First-principles data

AlWO4 [C2/m], O vacancy, site 8j at 0.15 0.25 0.3, in the growth that favours it most by r²SCAN with HSE06 band edges (remark: further charges may be stable) -> formation energy at the VBM for charge state +2 -0.73 eV